Calculated properties

1. CrPbO4 in Cmmm: DFT (PBE) (remark: another spin order may be lower) total magnetic moment per formula unit 2.00 μB
2. TlMnHf2F11 in C2/m: r2SCAN meta-GGA (remark: another spin order may be lower) net magnetic moment per f.u. 5.00 μB
3. L10 manganese aluminum: r2SCAN meta-GGA net magnetic moment 0.00 μB per formula unit
4. YZr4Si3 in Cmcm: r2SCAN meta-GGA magnetic moment 0.00 μB per formula unit
5. FeCrS3 in Pnma: r2SCAN meta-GGA net magnetic moment 0.00 μB/formula unit
6. Ge2Te3 in C2: r2SCAN meta-GGA total spin moment per formula unit 0.00 μB
7. silver aluminum telluride (AgAlTe2) in I-42d: DFT (PBE) magnetic moment 0.00 μB per formula unit
8. ScFe5 in P6/mmm: LDA+U+SOC (remark: another spin order may be lower) magnetic moment per formula unit 7.74 μB